We ran r2SCAN+rVV10 on In2GeSe (space group I-42d) (at T = 600 K) and found that its intragrain lattice thermal conductivity along a for a grain size of 100 nm is 1.7 W/m·K, its intragrain lattice thermal conductivity along b for a grain size of 100 nm is 1.7 W/m·K and its lattice contribution to the thermal conductivity along c within one grain of size 100 nm is 1.7 W/m·K.

When CsCrV2O7 (space group P2/c) (at T = 600 K) is calculated with r2SCAN+U, the intragrain lattice thermal conductivity along a for a grain size of 100 nm is 0.73 W/m·K, the intragrain lattice thermal conductivity along b for a grain size of 100 nm is 2.0 W/m·K and the lattice contribution to the thermal conductivity along c within one grain of size 100 nm is 2.7 W/m·K.

When AgAuF6 (space group P312) (at T = 300 K) is calculated with DFT (r2SCAN), the intragrain lattice thermal conductivity along a for a grain size of 100 nm is 0.91 W/m·K, the intragrain lattice thermal conductivity along b for a grain size of 100 nm is 0.91 W/m·K and the lattice contribution to the thermal conductivity along c within one grain of size 100 nm is 1.8 W/m·K.

When Ba2Ni(BO3)2 (space group C2/m) (at T = 600 K) is calculated with r2SCAN+U, the intragrain lattice thermal conductivity along a for a grain size of 100 nm is 1.7 W/m·K, the intragrain lattice thermal conductivity along b for a grain size of 100 nm is 1.6 W/m·K and the lattice contribution to the thermal conductivity along c within one grain of size 100 nm is 1.1 W/m·K.

When WCl3 (space group P1) (at T = 300 K) is calculated with r2SCAN+U+rVV10, the intragrain lattice thermal conductivity along a for a grain size of 100 nm is 0.81 W/m·K, the intragrain lattice thermal conductivity along b for a grain size of 100 nm is 0.66 W/m·K and the lattice contribution to the thermal conductivity along c within one grain of size 100 nm is 0.68 W/m·K.

We ran r2SCAN+rVV10 on In3PS3 (space group Pmn21) (at 300 K) and found that its intragrain lattice thermal conductivity along a for a grain size of 100 nm is 4.5 W/m·K, its intragrain lattice thermal conductivity along b for a grain size of 100 nm is 1.1 W/m·K and its lattice contribution to the thermal conductivity along c within one grain of size 100 nm is 1.7 W/m·K.

We ran DFT (r2SCAN) on orthorhombic perovskite SmRhO3 (at T = 600 K) and found that its intragrain lattice thermal conductivity along a for a grain size of 100 nm is 3.3 W/m·K, its intragrain lattice thermal conductivity along b for a grain size of 100 nm is 2.9 W/m·K and its lattice contribution to the thermal conductivity along c within one grain of size 100 nm is 2.7 W/m·K.

When BaCaGa4O8 (space group Imm2) (at T = 300 K) is calculated with DFT (r2SCAN), the intragrain lattice thermal conductivity along a for a grain size of 100 nm is 2.0 W/m·K, the intragrain lattice thermal conductivity along b for a grain size of 100 nm is 2.1 W/m·K and the lattice contribution to the thermal conductivity along c within one grain of size 100 nm is 2.1 W/m·K.

When BaSr2Fe2O6 (space group I4/mmm) (at 600 K) is calculated with r2SCAN+U, the intragrain lattice thermal conductivity along a for a grain size of 100 nm is 2.2 W/m·K, the intragrain lattice thermal conductivity along b for a grain size of 100 nm is 2.2 W/m·K and the lattice contribution to the thermal conductivity along c within one grain of size 100 nm is 1.6 W/m·K.

We ran r2SCAN+U on Ni2MnPtO8 (space group P2/m) (at T = 600 K) (remark: metallic, and in good metals electrons carry most of the heat; the lattice part leaves out scattering by electrons, so may be too high) and found that its intragrain lattice thermal conductivity along a for a grain size of 100 nm is 4.9 W/m·K, its intragrain lattice thermal conductivity along b for a grain size of 100 nm is 8.0 W/m·K and its lattice contribution to the thermal conductivity along c within one grain of size 100 nm is 5.5 W/m·K.

We ran r2SCAN+rVV10 on Cu2In2Te3S (space group C2) (at T = 300 K) and found that its intragrain lattice thermal conductivity along a for a grain size of 100 nm is 2.8 W/m·K, its intragrain lattice thermal conductivity along b for a grain size of 100 nm is 2.8 W/m·K and its lattice contribution to the thermal conductivity along c within one grain of size 100 nm is 2.8 W/m·K.

When CmHBr2 (space group P63/mmc) (at 300 K) is calculated with r2SCAN+rVV10, the intragrain lattice thermal conductivity along a for a grain size of 100 nm is 7.3 W/m·K, the intragrain lattice thermal conductivity along b for a grain size of 100 nm is 7.3 W/m·K and the lattice contribution to the thermal conductivity along c within one grain of size 100 nm is 0.58 W/m·K.

When Sr4SbAsO (space group I4mm) (at T = 300 K) is calculated with r2SCAN+rVV10, the intragrain lattice thermal conductivity along a for a grain size of 100 nm is 1.8 W/m·K, the intragrain lattice thermal conductivity along b for a grain size of 100 nm is 1.8 W/m·K and the lattice contribution to the thermal conductivity along c within one grain of size 100 nm is 0.99 W/m·K.

When Fe3Ge2O8 (space group P21/c) (at 300 K) is calculated with r2SCAN+U, the intragrain lattice thermal conductivity along a for a grain size of 100 nm is 3.8 W/m·K, the intragrain lattice thermal conductivity along b for a grain size of 100 nm is 4.4 W/m·K and the lattice contribution to the thermal conductivity along c within one grain of size 100 nm is 3.9 W/m·K.

We ran DFT (r2SCAN) on Li2PdP2O7 (space group Imma) (at T = 300 K) and found that its intragrain lattice thermal conductivity along a for a grain size of 100 nm is 3.4 W/m·K, its intragrain lattice thermal conductivity along b for a grain size of 100 nm is 5.1 W/m·K and its lattice contribution to the thermal conductivity along c within one grain of size 100 nm is 2.3 W/m·K.

We ran r2SCAN+U on MnFeTi2O6 (space group P1) (at T = 300 K) and found that its intragrain lattice thermal conductivity along a for a grain size of 100 nm is 5.1 W/m·K, its intragrain lattice thermal conductivity along b for a grain size of 100 nm is 5.0 W/m·K and its lattice contribution to the thermal conductivity along c within one grain of size 100 nm is 4.6 W/m·K.

When OsSbS (space group P21/c) (at 300 K) is calculated with DFT (r2SCAN), the intragrain lattice thermal conductivity along a for a grain size of 100 nm is 12 W/m·K, the intragrain lattice thermal conductivity along b for a grain size of 100 nm is 11 W/m·K and the lattice contribution to the thermal conductivity along c within one grain of size 100 nm is 13 W/m·K.

When Ca3Mg2Cu2As4 (space group P-3m1) (at T = 300 K) is calculated with DFT (r2SCAN), the intragrain lattice thermal conductivity along a for a grain size of 100 nm is 3.6 W/m·K, the intragrain lattice thermal conductivity along b for a grain size of 100 nm is 3.6 W/m·K and the lattice contribution to the thermal conductivity along c within one grain of size 100 nm is 1.5 W/m·K.

We ran r2SCAN+U on NiPdGaF6 (space group C2/c) (at T = 300 K) and found that its intragrain lattice thermal conductivity along a for a grain size of 100 nm is 3.0 W/m·K, its intragrain lattice thermal conductivity along b for a grain size of 100 nm is 3.2 W/m·K and its lattice contribution to the thermal conductivity along c within one grain of size 100 nm is 1.2 W/m·K.

We ran DFT (r2SCAN) on AgBiIn4S8 (space group R3m) (at T = 300 K) and found that its intragrain lattice thermal conductivity along a for a grain size of 100 nm is 1.0 W/m·K, its intragrain lattice thermal conductivity along b for a grain size of 100 nm is 1.0 W/m·K and its lattice contribution to the thermal conductivity along c within one grain of size 100 nm is 1.2 W/m·K.

When MgHg2CdS4 (space group I-42m) (at T = 300 K) is calculated with r2SCAN+rVV10, the intragrain lattice thermal conductivity along a for a grain size of 100 nm is 0.93 W/m·K, the intragrain lattice thermal conductivity along b for a grain size of 100 nm is 0.93 W/m·K and the lattice contribution to the thermal conductivity along c within one grain of size 100 nm is 0.49 W/m·K.

When Bi2FeSnO6 (space group P21/c) (at T = 300 K) is calculated with r2SCAN+U, the intragrain lattice thermal conductivity along a for a grain size of 100 nm is 1.6 W/m·K, the intragrain lattice thermal conductivity along b for a grain size of 100 nm is 1.4 W/m·K and the lattice contribution to the thermal conductivity along c within one grain of size 100 nm is 1.7 W/m·K.

We ran r2SCAN+U on α-Mn3O4 (at T = 300 K) and found that its intragrain lattice thermal conductivity along a for a grain size of 100 nm is 10 W/m·K, its intragrain lattice thermal conductivity along b for a grain size of 100 nm is 10 W/m·K and its lattice contribution to the thermal conductivity along c within one grain of size 100 nm is 4.7 W/m·K.

We ran r2SCAN+U on PbMn2SnO8 (space group Cmmm) (at T = 600 K) and found that its intragrain lattice thermal conductivity along a for a grain size of 100 nm is 6.3 W/m·K, its intragrain lattice thermal conductivity along b for a grain size of 100 nm is 4.1 W/m·K and its lattice contribution to the thermal conductivity along c within one grain of size 100 nm is 8.8 W/m·K.